Simulation summary

Within r2SCAN with HSE06 band edges, N on O's site in SiO2 in I-42d (in the growth that favours it most) is found to have an E_form at the VBM (q = +1) of 1.29 eV, an E_form at the VBM (q = 0) of 2.58 eV and an E_form at the VBM (q = -1) of 6.58 eV.
MgPt₆Ge in P4/mmm was studied in r2SCAN meta-GGA, where its electronic density of states at the Fermi level N(EF) equals 0.64 per eV per atom.
Within HSE06 hybrid DFT, MgCdSnO₄ in Imma is found to have a calculated E_gap of 3.2 eV.
Within PET-OMAD-S (machine-learned potential), PbAgBi in P63mc (on the lattice of CdAgBi) (remark: without LO-TO splitting) is found to have a highest-frequency Γ mode without LO–TO splitting of 149 cm^-1.